{"formula": "Na2Nb4O11", "sg": "Cm", "xc": "r²SCAN", "unit cell volume (Z = 2) [Å³]": 445.1}
{"formula": "PdTe2O5", "sg": "C2/c", "xc": "HSE06+D3", "unit-cell volume [Å³]": 456.3, "number of atoms in the cell": 32}
{"formula": "ScLaAl2O6 (scandium lanthanum aluminum oxide)", "sg": "P-3m1", "xc": "r²SCAN", "unit-cell volume [Å³]": 118.5, "number of formula units Z": 1}
{"formula": "HfPdSi", "sg": "Pnma", "xc": "CHGNet 0.3.0 (machine-learned potential)", "conventional cell volume (Z = 4) [Å³]": 195.2, "volume per atom [Å³]": 16.27}
{"formula": "Pb3SnSSe2Te", "sg": "Pmmm", "xc": "PET-OMat-S (machine-learned potential)", "unit-cell volume (8 atoms) [Å³]": 240.2}
{"formula": "MnN (manganese nitride)", "sg": "P63/mmc", "xc": "GGA-PBEsol", "remark": "not the ground state", "cell volume V (4 atoms) [Å³]": 31.83}
{"formula": "ordered BaZr0.5Ti0.5O3", "sg": "P4/mmm", "xc": "GGA-PBE", "cell volume V (10 atoms) [Å³]": 140.9}
{"formula": "Zr3CAs", "sg": "Cmcm", "xc": "GGA-PBEsol", "cell volume V [Å³]": 335.9, "number of formula units Z": 4}
{"formula": "VGdOSe2", "sg": "C2/m", "xc": "r²SCAN", "cell volume V [Å³]": 364.2, "number of atoms in the cell": 20}
{"formula": "Ag5InF8 (silver indium fluoride)", "sg": "C2/m", "xc": "GGA-PBEsol", "unit-cell volume (28 atoms) [Å³]": 436.4, "volume per atom [Å³]": 15.58}
{"formula": "Sc2ZrN3 (scandium zirconium nitride)", "sg": "Immm", "xc": "GGA-PBEsol", "volume of the unit cell (Z = 2) [Å³]": 136.0}
{"formula": "Mn2HfZr2S8 (manganese hafnium zirconium sulfide)", "sg": "C2/m", "xc": "PET-OMat-S (machine-learned potential)", "cell volume [Å³]": 563.7, "number of atoms in the cell": 26}